1. monoclinic ZrSe2Br2 [C2/m], -3.6% biaxial strain in the (001) plane: HSE06+D3 (remark: without LO-TO splitting) top optical phonon 339 cm-1
2. tetragonal MnFe4 [I4/mmm]: MEAM (force field) (remark: without LO-TO splitting) top optical phonon 277 cm-1
3. tetragonal ordered MgSe0.4Te0.6 [I-4m2]: r2SCAN (remark: without LO-TO splitting) top optical phonon 303 cm-1
4. InGa3N4 [R3m]: HSE06 (remark: without LO-TO splitting) top optical phonon 739 cm-1